First-principles data

crystal & symmetry & functional & percent change of axes for 1 percent of volume (a) & percent change of axes for 1 percent of volume (b) & percent change of axes for 1 percent of volume (c) \\
\hline
cadmium beryllium selenide (CdBeSe$_2$) & No. 33 & DFT (r2SCAN) & 0.38 & 0.31 & 0.31 \\
Co-Ga-Al compound Co$_6$GaAl$_5$ & No. 65 & DFT (r2SCAN) & 0.35 & 0.35 & 0.30 \\